Calculated properties

CrNbN (P4/nmm)
functional: r²SCAN
crystallographic density Dx: 7.78 g/cm^3
E_hull (compound itself excluded from the hull): 70 meV/atom
cohesive energy per atom: 5.73 eV atom⁻¹
DOS at the Fermi level: 0.41 per eV per atom

orthorhombic NaSbO2(OH)2 (Fdd2)
functional: r2SCAN+rVV10
crystallographic density Dx: 4.65 g/cm^3
E_hull (compound itself excluded from the hull): 36 meV/atom
cohesive energy per atom: 4.01 eV atom⁻¹

Na2ZnSnSe4 (I-4)
functional: r2SCAN+rVV10
theoretical electronic band gap: 1.85 eV

trigonal KAgPdF6 (P3m1)
functional: HSE
theoretical minimum direct band gap: 3.55 eV

cubic ReO3 (Pm-3m), pressurized to 20 GPa
functional: SevenNet-0 (machine-learned potential)
wavenumber of the lowest-lying optical phonon at the Brillouin zone centre (negative if imaginary): 86.12 cm^-1

orthorhombic LiSrSb (Pnma)
functional: diffusion Monte Carlo on cohesion (with LDA's fixed nodes)
cohesive energy E_coh from diffusion quantum Monte Carlo: 3.12 eV atom⁻¹

rhombohedral ordered Ga0.5Al0.5N (R-3m)
functional: PET-OMAD-S (machine-learned potential)
remark: without LO-TO splitting
highest optical phonon frequency at Γ: 666 cm^-1

Hf3Ag3Sn2 (P4mm)
functional: PET-OMat-S (machine-learned potential)
wavenumber of the lowest-lying optical phonon at the Brillouin zone centre (negative if imaginary): 67.04 cm^-1